DFT results

| Compound | Space group | Case | Functional | Energy relative to the unstrained cell [meV/atom] | Mean in-plane stress, positive in tension [GPa] |
|---|---|---|---|---|---|
| Al4Fe5Si | No. 123 | biaxially strained by +3% in the (110) plane, cell otherwise fixed | PET-OMat-S (machine-learned potential) | 25.03 | 10.60 |